Simulation summary

At the DFT-LDA level, TaC in F-43m shows a volume of the conventional unit cell (Z = 4) of 107.9 Å³.